Computed values

According to SevenNet-l3i5 (machine-learned potential), orthorhombic MgAu6Zn5 (Immm, No. 71) (remark: doubtful: it relaxed to a cell whose proportions differ from the given one's by over 8%) has a cell volume (Z = 2) of 396.2 Å³ and a volume per atom of 16.51 Å³.

At the HSE06 level, cubic In2MnCdF6 (Fm-3m, No. 225) (remark: not the ground state) shows a volume of the conventional unit cell (Z = 4) of 660.0 Å³.

According to r²SCAN+rVV10, hexagonal InGaScP3 (P63mc, No. 186) has a unit cell volume (12 atoms) of 286.7 Å³.

At the SevenNet-l3i5 (machine-learned potential) level, C15 ZrCr2 shows a volume of the unit cell of 364.8 Å³ and a number of atoms in the cell of 24.

According to r²SCAN, K2PbMnS4 (I222) has a conventional cell volume (16 atoms) of 418.9 Å³ and a volume per atom of 26.18 Å³.

At the r²SCAN level, tetragonal YZrGe (I4/mmm, No. 139) shows a unit cell volume of 275.6 Å³ and a number of atoms in the cell of 12.

At the r²SCAN level, monoclinic LiHg2TlSe2O2 (C2, No. 5) shows a volume of the conventional unit cell (Z = 2) of 332.3 Å³ and a volume per atom of 20.77 Å³.

According to rVV10, nevskite (BiSe) (P-3m1, No. 164) has a cell volume V of 372.7 Å³ and a number of atoms in the cell of 12.

According to BEEF-vdW, rhombohedral YMn2Zn (R3m, No. 160) has a conventional cell volume (hexagonal axes, Z = 3) of 207.9 Å³ and a volume per atom of 17.32 Å³.

At the r²SCAN+rVV10 level, orthorhombic MgAgAl (Imma, No. 74) shows a unit cell volume of 214.8 Å³ and a number of formula units Z of 4.

According to r²SCAN, MgPd7Sb2 (I4/mmm) has a cell volume V (Z = 2) of 352.0 Å³.

According to LDA, wurtzite GaSb has a volume of the unit cell (4 atoms) of 112.1 Å³ and a volume per atom of 28.03 Å³.